r²SCAN run on CuPd2Sc (space group Fm-3m) finished: reflectance dip wavelength = 670 nm, reflectance at the dip = 40 %
r²SCAN run on HfTiC (space group C2/m) finished: reflectance dip wavelength = 390 nm, reflectance at the dip = 35 %
r2SCAN+rVV10 run on La5Ca3Se8 (space group R-3m) finished: reflectance dip wavelength = 450 nm, reflectance at the dip = 9 %
r²SCAN run on RhCaAs (space group P213) finished: reflectance dip wavelength = 490 nm, reflectance at the dip = 43 %
r²SCAN run on Au4Y3Ca (space group R-3m) finished: reflectance dip wavelength = 450 nm, reflectance at the dip = 28 %
r²SCAN run on YHfCu2Sn2 (space group P-3m1) finished: reflectance dip wavelength = 420 nm, reflectance at the dip = 40 %
r²SCAN run on Al2Au4MgY (space group R-3m) finished: reflectance dip wavelength = 440 nm, reflectance at the dip = 54 %
r2SCAN+rVV10 run on K3Po2S (space group P-62m) finished: reflectance dip wavelength = 400 nm, reflectance at the dip = 10 %
r²SCAN run on AlCaSi (space group P63/mmc) finished: reflectance dip wavelength = 420 nm, reflectance at the dip = 39 %
r²SCAN run on Mn4Ni2GeSi (space group P-4m2) finished: reflectance dip wavelength = 560 nm, reflectance at the dip = 48 %
r²SCAN run on Bi2IrZr6 (space group P-62m) finished: reflectance dip wavelength = 390 nm, reflectance at the dip = 42 %
r2SCAN+rVV10 run on TiSe2 (space group R-3m) finished: reflectance dip wavelength = 500 nm, reflectance at the dip = 22 %